With r²SCAN+SOC, we obtain for BiFO2Zn (P4mm, #99) a undoped conductivity over relaxation time (a, 900 K) of 0.0026 ×10¹⁸ per Ω m s and a undoped conductivity over relaxation time (c, 900 K) of 0.0013 ×10¹⁸ per Ω m s.
With r²SCAN shifted to the HSE06 gap, we obtain for BaSn3O4 (P-62c) a theoretical onset above band gap of 0.02 eV, an onset of direct absorption at 10 per μm of 3.48 eV, a direct absorption at 589 nm of 0.00 per μm and an efficiency of an ideal solar cell 0.5 μm thick by direct absorption of 10.6 %.
Calculations on GePdSc2 (P2_1/m, #11) with r²SCAN yield a bulk modulus of 103 GPa.
Calculations on Mo2O8SmTl (Pbcn, #60) with r²SCAN (remark: 4f levels left out) yield an energy above hull of 0.0 meV/atom, a density of 5.71 g/cm³ and a formation energy with spin-orbit coupling of -2.425 eV/atom.
With r²SCAN, we obtain for Co8Pt3 (C2/m, #12) a states at Fermi level with spin-orbit coupling of 0.83 per eV per atom and a cohesive energy with spin-orbit coupling of 4.83 eV/atom.
Calculations on N4SrZnZr2 (Cmcm, #63) (300 K) with r²SCAN yield a median free path (heat carriers) of 9.2 nm, a median speed (heat carriers) of 3.1 km/s and a median lifetime (heat carriers) of 2.9 ps.
Calculations on CuIrRh14 (Amm2, #38) with r²SCAN yield a plasma frequency of 4.94 eV, a rms Fermi velocity of 3.01 ×10⁵ m/s, a resistivity times mean free path of 6.82 ×10⁻¹⁶ Ω m², a lowest plasma frequency of 4.10 eV, a highest plasma frequency of 5.33 eV and a resistivity times mean free path along best axis of 6.00 ×10⁻¹⁶ Ω m².
Calculations on FeNb4S8 (C2/m, #12) with r²SCAN+rVV10 yield a states at the Fermi level of 0.39 per eV per atom.
Calculations on Sb2TeY3 (Immm, #71) with r²SCAN+rVV10 yield an elastic constant (C44) of 27.5 GPa, an elastic constant (C55) of 72.4 GPa and an elastic constant (C66) of 27.6 GPa.
Calculations on the (011) surface of CuS4SbSn (Imma, #74) (outermost layer a half-occupied layer of Sn, subsurface Cu) with r²SCAN yield a tensile surface stress averaged over directions of 0.3 N/m.
With r²SCAN, we obtain for calcium zinc oxysulfide (P6_3mc, #186) a highest phonon frequency of 620 cm-1, a mean phonon frequency of 252 cm-1, a Debye temperature of the mean phonon frequency of 483 K, a widest phonon gap of 61 cm-1, a zero point energy of 46.8 meV/atom and an isochoric specific heat at 298 K of 0.563 J/(g K).
With HSE, we obtain for ordered Sr1.75Ca0.25CoFeO6 (R3m, #160) a sizes of the largest moments within atomic spheres (Fe) of 3.49 μB, a sizes of the largest moments within atomic spheres (Co) of 2.77 μB and a sizes of the largest moments within atomic spheres (O) of 0.14 μB.